First-principles data

DFT-r2SCAN run on K3Y(BO3)2 (Pnnm) finished: G = 20.6 GPa, Young's modulus = 56.9 GPa, Poisson ratio (ν) = 0.38, ρ_calc = 3.05 g/cm3, bulk modulus under hydrostatic loading = 67.3 GPa, elastic anisotropy (universal index) = 16
DFT-HSE06 run on magnesium orthosilicate (No. 164), substitutional In on the Si site, 25% In doping (remark: doubtful: the k-points may have missed a band edge, or a crossing of bands) finished: calculated widest gap in the density of states around EF = 4.627 eV; vs experiment: undoped Mg2SiO4 (forsterite, Pnma): band gap 8.7 eV (300 K, normal-incidence specular reflectance)
r2SCAN+U run on Sm₂Cu₃O₆ (No. 12) finished: energy lowering from the most stable collinear to a spiral spin structure = 2.5 meV per magnetic atom, spin-spiral rotation angle per unit length = 236 ° per nm, pitch length of the magnetic spiral = 15 Å, deviation from collinearity of the nearest mutually rotated spins in the spin spiral = 66 deg
DFT-HSE06 run on CsK₂P (No. 225) finished: mh* in the lightest direction (HSE06) = 1.27 m0, largest eigenvalue of the HSE06 hole effective mass tensor = 1.27 m0, minimum same-k energy spacing between the topmost valence band and the next near the valence band maximum in HSE06 = 0.00 eV, assured HSE06 hole DOS effective mass = 7.34 m0
r2SCAN+rVV10 run on non-crystalline 70Al₂O₃–30P₂O₅ (mol%) (remark: a learned potential made the glass) finished: density d = 2.87 g/cm3
DFT-r2SCAN run on Zr3TiFe8 (R3m), (0001) surface finished: surface formation energy = 2.44 J m-2
r2SCAN+rVV10 run on CeYH₂Cl₄ (No. 187) finished: n(Ce 5d) per atom summed over filled states = 1.7, n(Ce 4f) per atom summed over filled states = 1.2, normalized first moment of the occupied Ce 4f projected density of states about the VBM = -0.37 eV, n(Y 4d) per atom summed over filled states = 1.7, n(H 1s) per atom summed over filled states = 1.1, normalized first moment of the occupied H 1s projected density of states about the VBM = -3.83 eV
DFT-r2SCAN run on LaCu₃Au₂ (No. 191) finished: enthalpy of formation = -0.36 eV per atom
DFT-r2SCAN run on LaPt₂Al₃ (No. 191) finished: absorptive part of the interband relative permittivity at 3 eV = 7.9, absorptive part of the interband relative permittivity at 5 eV = 8.5
DFT-r2SCAN run on LaP₆N₁₂H₄ (No. 39) finished: energy above the convex hull = 48 meV per atom, E_coh per atom = 4.59 eV per atom, ρ_calc = 3.34 g/cm3
DFT-HSE06 run on hexagonal gallium sesquisulfide (No. 169), substitutional P on the S site, Wyck. 6a, frac. coords. 0.0 0.35 0.87 finished: (+1/0) donor level above the valence band = 0.36 eV, (+1/0) donor level below the conduction band = 2.57 eV, (0/-1) acceptor level above the valence band = 0.78 eV, (0/-1) acceptor level below the conduction band = 2.14 eV
DFT-r2SCAN run on δ-dinickel silicide finished: compression modulus = 215 GPa; vs experiment: bulk modulus 147 GPa (Pbnm, third-order Birch-Murnaghan fit to 75 GPa, X-ray diffraction)
DFT-r2SCAN run on BaSr2Cu2 (P4/mbm) finished: absorptive part of the interband relative permittivity at 3 eV = 5.6, absorptive part of the interband relative permittivity at 5 eV = 2.5
DD-RSH-CAM run on SrSi₇N₁₀ (No. 7), N-on-Si antisite, Wyck. 2a, frac. coords. 0.65 0.38 0.28 (remark: further charges may be stable) finished: (-2/-3) triple acceptor level above the valence band = 4.45 eV, (-2/-3) triple acceptor level below the conduction band = 1.88 eV
DFT-r2SCAN run on SrRh₂Ga (No. 166) finished: 4d-projected local density of states at the Fermi level per eV per strontium atom = 0.25, 4d-projected local density of states at the Fermi level per eV per rhodium atom = 0.60, 4s-projected local density of states at the Fermi level per eV per gallium atom = 0.060, 4p-projected local density of states at the Fermi level per eV per gallium atom = 0.33
HLE17 run on potassium bisulfide (No. 25) finished: average electron effective mass = 0.53 m0
SevenNet-0 (machine-learned potential) run on Y₄Ru₂NiGa (No. 166) finished: enthalpy of formation = -0.42 eV per atom
DFT-r2SCAN run on Ni₂RhIr₂ (No. 164) finished: real permittivity ε′ at 633 nm = -23, imaginary permittivity ε″ at 633 nm = 30
r2SCAN with HSE06 band edges run on monoclinic gallia, substitutional Cl on the O site, Wyckoff position 4i (0.16, 0, 0.61), at the chemical potential limit that most favours the defect (remark: further charges may be stable) finished: defect formation energy with EF halfway between the VBM and CBM = 0.25 eV
DFT-r2SCAN run on TiNb, (110) slab, ca. 10 Å thick, outermost niobium exchanged for tantalum finished: density of electronic states g(E) within roughly 0.2 eV on either side of the Fermi level = 1.630 states/eV per atom
rigid-ion Morse (force field) run on Sc₄TiO₈ (No. 12), under biaxial strain of +0.75% in the (010) plane (remark: doubtful: it relaxed to a cell whose proportions differ from the given one's by over 8%) finished: strain energy Es = 1.120 meV per atom, mean biaxial stress (tension positive) = 1.811 GPa
DFT-r2SCAN run on D019 MoCo3 (P63/mmc), at 600 K finished: median MFP of heat-carrying phonons = 11 nm, median vg (heat carriers) = 2.3 km s⁻¹, median phonon lifetime (heat-carrying modes) = 5.6 ps
DFT-r2SCAN run on VMnFeCo (No. 216) finished: absorptive part of the interband relative permittivity at 0.5 eV = 43, absorptive part of the interband relative permittivity at 0.75 eV = 21, absorptive part of the interband relative permittivity at 1 eV = 17, absorptive part of the interband relative permittivity at 1.25 eV = 24, absorptive part of the interband relative permittivity at 1.5 eV = 34, absorptive part of the interband relative permittivity at 2 eV = 29
DFT-PBEsol run on Mg₃RuRh₂Sn₃ (No. 189), neutral Sn-on-Mg antisite, 27-atom cell, chemical potentials of the pure elements finished: formation energy E_f = 0.14 eV
r2SCAN with HSE06 band edges run on SrBiO₂Br (No. 63), Sr monovacancy, under the most favorable growth conditions for the defect finished: E_form at the VBM (q = +2) = 2.20 eV, E_form at the VBM (q = -1) = 4.09 eV, E_form at the VBM (q = -2) = 5.23 eV
DFT-HSE06 run on Zr₂ON₂ (No. 139) finished: calculated band gap Eg = 2.69 eV
r2SCAN+U run on Sr2TiMoO6 (P21/c) finished: largest spin magnetic moment in an atom-centered sphere = 1.05 μB, relative energy of the lowest-lying non-altermagnetic spin structure (lowest altermagnet taken as zero) = -45 meV per magnetic atom
r2SCAN+rVV10 run on MgBi2 (Fd-3m) finished: spin polarization of the current (negative for minority spin) = 0.00 %, RMS Fermi velocity vF,rms = 8.67 10⁵ m/s, smallest unscreened plasma frequency for any polarisation direction = 6.38 eV, ρλ product = 11.0 10⁻¹⁶ Ω m², ρ0λ along the optimal transport axis = 11.0 10⁻¹⁶ Ω m², product of bulk resistivity and mean free path along the least favourable axis = 11.0 10⁻¹⁶ Ω m²
DFT-r2SCAN run on Ca₂Pd₈As (No. 38) finished: compression modulus = 116 GPa
DFT-r2SCAN run on Sc6RhIn2 (P-62m) finished: magnetic moment per atom = 0.28 Bohr magnetons per atom
r2SCAN+rVV10 run on AgBi₂S₄ (No. 227) finished: band center ε_3p − EF of occupied S states = -2.40 eV
DFT-PBEsol run on K3NiO2 (P41212), Ag substituting for Ni, 1 in 4 (remark: doubtful: two programs disagree under PBEsol) finished: net μ_spin per cell = 3 μB